cesium tungsten iodide (Cs2WI6) (space group Fm-3m) by DFT (PBE) => cell volume V 1649 Å³, number of atoms in the cell 36
barium molybdenum fluoride (BaMoF6) (space group R-3m) by MACE-MPA-0 (machine-learned potential) => cell volume V (hexagonal axes) 389.1 Å³, number of atoms in the cell 24
B2 CdAu by DFT (PBEsol) => cell volume V 36.66 Å³, number of atoms in the cell 2
barium palladium germanide (BaPd2Ge3) (space group Cmcm) by r2SCAN meta-GGA => cell volume V (24 atoms) 523.9 Å³, volume per atom 21.83 Å³